Computed values

LiCuIn2Te4 (I-4), temperature: 300, mass of: Li, mass: 63.5
functional: Boltzmann equation in r2SCAN+rVV10, with Li's mass set to 63.5
relative coherence contribution to the lattice thermal conductivity at room temperature (BTE, r2SCAN, one element's mass changed): 1.65 %
four-phonon contribution to the total scattering rate of heat-carrying phonons at room temperature with one element's mass modified (BTE, r2SCAN): 18.4 %
κ-weighted median phonon MFP at room temperature with mass substitution on one element (Boltzmann transport, r2SCAN meta-GGA): 103.4 nm
BTE-calculated LTC along the a axis at room temperature using r2SCAN with one element assigned a different mass: 4.16 W m-1 K-1
b-axis lattice thermal conductivity at room temperature (BTE, r2SCAN) with the atomic mass of one element changed: 4.16 W m-1 K-1
c-axis lattice thermal conductivity at room temperature from the Boltzmann transport equation in r2SCAN with the atomic mass of one element altered: 4.27 W m-1 K-1